{"compound": "tetragonal ordered Ba₀.₅Ca₀.₅ZrO₃", "space_group": "P4/mmm, tetragonal", "method": "r²SCAN", "ΔEf [eV atom⁻¹]": -3.50}
{"compound": "Hg2Mg3Se3Te2", "space_group": "Cm", "method": "HSE", "ΔEf [eV atom⁻¹]": -0.85}
{"compound": "rhombohedral TaSbN₂", "space_group": "R3̄m, rhombohedral", "method": "r2SCAN+rVV10", "ΔEf [eV atom⁻¹]": -0.64}
{"compound": "orthorhombic ZnBaGeSe₄", "space_group": "Ama2, orthorhombic", "method": "r²SCAN", "ΔEf [eV atom⁻¹]": -1.12}
{"compound": "monoclinic Ti₂Hf₄C₃P₃", "space_group": "C2/c, monoclinic", "method": "r²SCAN", "ΔEf [eV atom⁻¹]": -1.18}
{"compound": "tetragonal intermetallic Co₃Ru₂", "space_group": "P4/mmm, tetragonal", "method": "BEEF-vdW", "remark": "doubtful", "ΔEf [eV atom⁻¹]": 0.16}
{"compound": "monoclinic barium chromium fluoride (Ba₂CrF₆)", "space_group": "P2₁/c, monoclinic", "method": "r2SCAN+U", "ΔEf [eV atom⁻¹]": -3.66}
{"compound": "monoclinic cesium silver manganese bromide (CsAgMnBr₄)", "space_group": "P2₁/m, monoclinic", "method": "r2SCAN+U+rVV10", "ΔEf [eV atom⁻¹]": -1.23}
{"compound": "inverse Heusler CoMn₂Si", "method": "RPA@PBEsol", "remark": "doubtful: it includes the strain energy of another functional's geometry", "ΔEf [eV atom⁻¹]": -0.32}
{"compound": "C16H12N2S2", "space_group": "P21/m", "method": "r2SCAN+rVV10", "ΔEf [eV atom⁻¹]": 0.05}
{"compound": "Ca2CuZn4Ge3", "space_group": "P-4m2", "method": "r²SCAN", "ΔEf [eV atom⁻¹]": -0.37}
{"compound": "Ta4CN3", "space_group": "P-6m2", "method": "r²SCAN", "ΔEf [eV atom⁻¹]": -1.09}
{"compound": "monoclinic magnesium iron tantalum oxide (Mg₂FeTa₂O₈)", "space_group": "C2/c, monoclinic", "method": "r2SCAN+U", "ΔEf [eV atom⁻¹]": -2.93}
{"compound": "YTiAl", "space_group": "P4/nmm", "method": "HSE", "ΔEf [eV atom⁻¹]": -0.27}
{"compound": "tetragonal manganese iron zinc nitride (MnFe₂ZnN)", "space_group": "P4/mmm, tetragonal", "method": "rMS-RPBEl", "remark": "doubtful: it includes the strain energy of another functional's geometry", "ΔEf [eV atom⁻¹]": -0.08}
{"compound": "tetragonal Hf₂CO", "space_group": "P4/mmm, tetragonal", "method": "r²SCAN", "remark": "doubtful", "ΔEf [eV atom⁻¹]": -1.80}
{"compound": "tetragonal intermetallic Zn₂AuCu", "space_group": "P4/mmm, tetragonal", "method": "GGA-PBEsol", "ΔEf [eV atom⁻¹]": -0.16}
{"compound": "CoCuPtAl2", "space_group": "Pmm2", "system": "1 + 1 superlattice", "method": "GGA-PBEsol", "ΔEf [eV atom⁻¹]": -0.37}
{"compound": "tetragonal intermetallic LaYBi", "space_group": "P4/nmm, tetragonal", "method": "r²SCAN", "ΔEf [eV atom⁻¹]": -0.85}
{"compound": "rhombohedral calcium tin oxide (Ca₃Sn₃O₄)", "space_group": "R3̄m, rhombohedral", "method": "r²SCAN", "ΔEf [eV atom⁻¹]": -2.10}
{"compound": "tetragonal copper magnesium oxide (CuMg₃O₄)", "space_group": "I4/mmm, tetragonal", "method": "r²SCAN", "ΔEf [eV atom⁻¹]": -2.40}
{"compound": "trigonal intermetallic Hf₂Ni₆Al", "space_group": "P3̄m1, trigonal", "method": "r²SCAN", "ΔEf [eV atom⁻¹]": -0.46}
{"compound": "orthorhombic cesium lead bromide (CsPbBr₃)", "space_group": "Pnma, orthorhombic", "method": "HSE06+D3", "ΔEf [eV atom⁻¹]": -1.44}
{"compound": "cubic intermetallic TiW₂", "space_group": "Fd3̄m, cubic", "method": "BLYP", "ΔEf [eV atom⁻¹]": -0.02}